DFT results

With r²SCAN, we obtain for hexagonal Zr6RuAl2 [No. 189] a g(E_F) of 1.05 per eV per atom.